formula	symmetry	case	method	remark	result
SnAuAg6	Pmm2, orthorhombic	-	r2SCAN meta-GGA	-	resistivity times mean free path along worst axis 17.2 ×10⁻¹⁶ Ω m²
ScSiSe3	R-3, rhombohedral	hole carriers	r²SCAN + SOC	The undoped crystal's own electrons and holes change the coefficient by 10 μV/K or more up to 10¹⁸ per cm³ at 900 K, and the second set's often at heavier doping and lower temperature too. Those values hang on the gap, and on giving electrons and holes the same relaxation time. r2SCAN usually makes a gap too narrow. HSE06 gives these bands a gap of 2.02 eV	Seebeck coefficient at 300 K (doping 1e+18 per cm³) 702 μV/K; Seebeck coefficient at 300 K (doping 1e+19 per cm³) 503 μV/K; Seebeck coefficient at 300 K (doping 1e+20 per cm³) 307 μV/K; Seebeck coefficient at 300 K (doping 1e+21 per cm³) 128 μV/K